Computed values

Calculations on Y4HfRh5 (P4/mmm) with r2SCAN meta-GGA yield an energy above the hull (EAH) of 6 meV per atom, an E_coh per atom of 5.89 eV atom⁻¹, a total DOS at the Fermi energy of 0.50 per eV per atom, a bare linear specific-heat coefficient γb of 11.8 mJ/(mol K²), a calculated density of 8.98 g cm⁻³ and a formation energy per atom including spin-orbit coupling of -0.882 eV atom⁻¹.

Calculations on Ir₂NiMn (I4̄m2) with r2SCAN meta-GGA yield an energy above the hull (EAH) of 59 meV per atom, an E_coh per atom of 5.72 eV atom⁻¹, a total DOS at the Fermi energy of 1.08 per eV per atom, a bare linear specific-heat coefficient γb of 10.16 mJ/(mol K²), a calculated density of 15.83 g cm⁻³ and a formation energy per atom including spin-orbit coupling of -0.199 eV atom⁻¹.

Calculations on IrRu₂Cr (P4/mmm) with r2SCAN meta-GGA yield an energy above the hull (EAH) of 87 meV per atom, an E_coh per atom of 5.84 eV atom⁻¹, a total DOS at the Fermi energy of 1.18 per eV per atom, a bare linear specific-heat coefficient γb of 11.16 mJ/(mol K²), a calculated density of 13.57 g cm⁻³ and a formation energy per atom including spin-orbit coupling of -0.041 eV atom⁻¹.

Calculations on VSc₃C₄ (Immm) with r2SCAN meta-GGA yield an energy above the hull (EAH) of 54 meV per atom, a total DOS at the Fermi energy of 0.33 per eV per atom, a bare linear specific-heat coefficient γb of 6.16 mJ/(mol K²) and a calculated density of 4.16 g cm⁻³.

Calculations on Zn₂AgMgSc₄ (R3̄m) with r2SCAN meta-GGA yield an energy above the hull (EAH) of 18 meV per atom, an E_coh per atom of 3.22 eV atom⁻¹, a total DOS at the Fermi energy of 0.71 per eV per atom, a bare linear specific-heat coefficient γb of 13.44 mJ/(mol K²) and a calculated density of 4.63 g cm⁻³.

Calculations on Sc6VTe2 (P-62m) with r2SCAN meta-GGA yield an energy above the hull (EAH) of 1 meV per atom, an E_coh per atom of 4.33 eV atom⁻¹, a total DOS at the Fermi energy of 0.57 per eV per atom, a bare linear specific-heat coefficient γb of 12.06 mJ/(mol K²), a calculated density of 4.64 g cm⁻³ and a formation energy per atom including spin-orbit coupling of -0.614 eV atom⁻¹.

With r2SCAN+rVV10, we obtain for Ce₃PbTl₃Se₈ (R3̄m) an energy above the hull (EAH) of 67 meV per atom, an E_coh per atom of 4.30 eV atom⁻¹, a total DOS at the Fermi energy of 0.75 per eV per atom, a bare linear specific-heat coefficient γb of 26.4 mJ/(mol K²), a calculated density of 6.58 g cm⁻³ and a formation energy per atom including spin-orbit coupling of -1.269 eV atom⁻¹.

With r2SCAN meta-GGA, we obtain for AlGaPt₂La (P4/nmm) an energy above the hull (EAH) of 0.0 meV per atom, an E_coh per atom of 5.49 eV atom⁻¹, a total DOS at the Fermi energy of 0.62 per eV per atom, a bare linear specific-heat coefficient γb of 7.25 mJ/(mol K²), a calculated density of 10.63 g cm⁻³ and a formation energy per atom including spin-orbit coupling of -1.126 eV atom⁻¹.

Calculations on InPt₃Mg₃ (R3̄m) with r2SCAN meta-GGA yield an energy above the hull (EAH) of 87 meV per atom, an E_coh per atom of 4.24 eV atom⁻¹, a total DOS at the Fermi energy of 0.41 per eV per atom, a bare linear specific-heat coefficient γb of 6.79 mJ/(mol K²), a calculated density of 10.14 g cm⁻³ and a formation energy per atom including spin-orbit coupling of -0.694 eV atom⁻¹.

Calculations on ScHfAl2 (Cmmm) with r2SCAN meta-GGA yield an energy above the hull (EAH) of 65 meV per atom, an E_coh per atom of 4.80 eV atom⁻¹, a total DOS at the Fermi energy of 0.60 per eV per atom, a bare linear specific-heat coefficient γb of 5.64 mJ/(mol K²), a calculated density of 6.09 g cm⁻³ and a formation energy per atom including spin-orbit coupling of -0.411 eV atom⁻¹.

With r2SCAN meta-GGA, we obtain for Ga₂Ni₄ScLa (P6̄m2) an energy above the hull (EAH) of 42 meV per atom, an E_coh per atom of 4.55 eV atom⁻¹, a total DOS at the Fermi energy of 0.53 per eV per atom, a bare linear specific-heat coefficient γb of 9.92 mJ/(mol K²) and a calculated density of 7.17 g cm⁻³.

With r2SCAN+rVV10, we obtain for Bi₅Se₅S₂ (C2/m) an energy above the hull (EAH) of 62 meV per atom, an E_coh per atom of 3.07 eV atom⁻¹, a total DOS at the Fermi energy of 0.30 per eV per atom, a bare linear specific-heat coefficient γb of 8.5 mJ/(mol K²), a calculated density of 7.44 g cm⁻³ and a formation energy per atom including spin-orbit coupling of -0.288 eV atom⁻¹.